| Crystal | Symmetry | Case | Method | Volume [Å3/atom] |
|---|---|---|---|---|
| Mg2PSe | Cm | - | DFT-r2SCAN | 24.2 |
| Nb2Ru3Co | R-3m | - | DFT-PBEsol | 14.4 |
| ZrNb2WSe8 | Pmm2 | - | BEEF-vdW | 24.4 |
| BiSe2 | P-1 | at 3 GPa | GFN1-xTB (tight binding) | 23.2 |